Within r2SCAN+rVV10, Fm-3m InTe (100) on top of I4/mmm Ca4Sb2O (001) is found to have a shortest film–substrate distance of 2.95 Å and an interfacial dipole of 0.84 eV.